r²SCAN+U predicts that MnHPO₄ (Cm) has a formation energy from the elements of -2.14 eV per atom.

HSE06+D3 predicts that Ba₄SbTe₂F₇ (R3m) has a formation energy from the elements of -3.22 eV per atom.